According to rVV10, triclinic C10H8Cl2CuI2N2 [P-1] (+1% uniaxial strain along [100]) has a net moment of 0.04 μB/atom.

At the rVV10+SOC level, UNCl [P4/nmm] shows a net moment of 0.56 μB/atom.